r2SCAN meta-GGA run on Al2 Hf1 Pd3 in P-3m1 finished: cell volume V = 187.6 Å³, number of formula units Z = 2, volume per atom = 15.63 Å³
PET-OMat-S (machine-learned potential) run on Al1 Fe6 Ga1 Si4 in I4/mmm finished: cell volume V = 262.0 Å³, number of atoms in the cell = 24